Calculations on W₂Ga [No. 69] with HSE06 yield a volume of the conventional unit cell of 185.0 Å³ and a number of formula units Z of 4.
With r2SCAN, we obtain for CsV(CO3)2 [R-3] a volume of the unit cell (hexagonal axes) of 422.7 Å³, a number of atoms in the cell of 30 and a volume per atom of 14.09 Å³.